First-principles data

Cu$_2$Al [P2$_1$/m, #11] by DFT (r2SCAN) → volume of the conventional unit cell (Z = 2) 74.67 Å³, volume per atom 12.45 Å³
TiZn$_2$ [P$\bar{6}$2m, #189] by DFT (PBEsol) → volume of the unit cell (9 atoms) 130.4 Å³
NaPt3Al [P6/mmm] by DFT (r2SCAN) → unit cell volume (Z = 2) 171.0 Å³, volume per atom 17.10 Å³
Mn$_5$Ni [Amm2, #38] by DFT (PBEsol) → unit cell volume (Z = 2) 123.3 Å³, volume per atom 10.27 Å³
Ru4Cu3NiP4 [P-43m] by r²SCAN+rVV10 → volume of the conventional unit cell (Z = 1) 158.2 Å³
ordered CaBr$_{0.5}$Cl$_{1.5}$ [I2$_1$2$_1$2$_1$, #24] by r²SCAN+rVV10 → unit-cell volume 629.0 Å³, number of atoms in the cell 24
NbNi7 [Fm-3m] by DFT (PBEsol) → conventional cell volume 357.8 Å³, number of formula units Z 4, volume per atom 11.18 Å³
hafnium silicate [R$\bar{3}$m, #166] by MACE-MPA-0 (machine-learned potential) → unit cell volume (hexagonal axes, 36 atoms) 823.4 Å³